triclinic RbCuNb3Cl9 (space group P-1) by r2SCAN → mean Bader charge on rubidium atoms 0.89 e, mean Bader charge on copper atoms 0.68 e, mean Bader charge on niobium atoms 1.38 e, mean Bader charge on chlorine atoms -0.64 e
orthorhombic Mg7S3Te4 (space group Imm2) by PBEsol → electron effective mass m* 0.21 m_e